Calculated properties

crystal & symmetry & system & functional & remark & result \\
\hline
1L-WSTe/1L-Mo₀.₅W₀.₅S₂ & - & - & r²SCAN+rVV10 & - & adhesion energy 18.24 meV/Å^2; interlayer separation 3.70 angstrom; interfacial dipole shift -0.112 eV \\
cubic LiZrIrPb & F4̄3m & - & GGA-PBEsol & doubtful: two programs disagree under PBEsol & electron band mass 1.04 m₀ \\
tetragonal ordered Cs₁.₅K₀.₅Se & P4̄m2 & - & PBEsol0 & - & calculated minimum direct band gap 3.264 eV \\
rhombohedral ordered Hg₀.₅Zn₀.₅Te & R3m & temperature: 600, bands: hse06, carriers: holes, doping: 19 & phonons at Γ and the response to a field (r²SCAN) & - & low-frequency dielectric constant used as input to AMSET 16.3; effective polar phonon energy 14 meV \\